CdMnS2 in Pmm2, No. 25 by hybrid DFT (HSE06) (remark: not the ground state) => unit cell volume 288.8 Å³, number of formula units Z 3, volume per atom 24.07 Å³
HfSnTiN3 in P3m1, No. 156 by DFT (r2SCAN) => unit cell volume (Z = 1) 80.71 Å³, volume per atom 13.45 Å³
Pb4SnTe5 in C2/m by GFN1-xTB (tight binding) => unit cell volume 580.7 Å³, number of atoms in the cell 20, volume per atom 29.04 Å³
Nb3MnFe2 in P4/mmm, No. 123 by PET-OMat-S (machine-learned potential) => unit cell volume 87.03 Å³, number of formula units Z 1